tetragonal BaInGaS4 (I-4, no. 82), wavelength: 266, thickness: 1200, diameter: 40, bias: 3, gap: HSE06, bands: semilocal; HSE06, with r²SCAN's spin-orbit correction; calculated photodiode band gap 3.38 eV